{"compound": "RbSnBr2Cl", "space_group": "I4/mcm", "method": "r²SCAN shifted to the HSE06 gap+SOC", "no(589 nm)": 2.56, "nc(589 nm)": 2.40}
{"compound": "CaNiZn", "space_group": "C2/m", "method": "r2SCAN", "plasma frequency [eV]": 4.57, "root-mean-square Fermi velocity [×10⁵ m/s]": 5.42, "electrical resistivity times electron MFP [×10⁻¹⁶ Ω m²]": 13.5, "lowest plasma frequency ωp [eV]": 3.07, "largest principal plasma frequency [eV]": 5.34, "resistivity scaling figure of merit ρλ for the best axis [×10⁻¹⁶ Ω m²]": 9.92}
{"compound": "AgCuPO4", "space_group": "Pbca", "method": "r²SCAN shifted to the HSE06 gap", "n(0)": 1.89, "high-frequency relative permittivity": 3.57, "n at 589 nm": 1.96, "zero-frequency electronic birefringence Δn(0)": 0.050, "optical anisotropy Δn (589 nm)": 0.069, "Abbe coefficient": 12}
{"compound": "SrNi₅Sb₃", "space_group": "No. 63", "method": "r2SCAN", "colour parameter L*": 78, "CIE a*": -2, "CIELAB b*": 16, "C* value in CIELAB color space": 16}
{"compound": "MgI2·2H2O", "space_group": "C2/m", "method": "r²SCAN+rVV10", "O 2p electron count per atom (filled states)": 5.1, "occupied O 2p band center relative to the valence band maximum [eV]": -5.47, "H 1s electron count per atom (filled states)": 0.4, "occupied H 1s band center relative to the valence band maximum [eV]": -8.14, "I 5p electron count per atom (filled states)": 5.7, "occupied I 5p band center relative to the valence band maximum [eV]": -1.03}
{"compound": "ordered Mg₀.₂₅Zn₀.₇₅O", "space_group": "No. 8", "method": "r²SCAN+rVV10", "lattice thermal conductivity along the most conductive direction at room temperature (BTE, r2SCAN) [W/(m·K)]": 31.41}
{"compound": "γ′-gallium(II) selenide", "system": "at 600 K", "method": "r²SCAN+rVV10", "phonon frequency below which 50% of the heat is carried [cm⁻¹]": 49, "phonon frequency below which 90% of the heat is carried [cm⁻¹]": 105}
{"compound": "Fe2P-type Pt₂Ge", "method": "r2SCAN", "formation energy from the elements [eV atom⁻¹]": -0.36}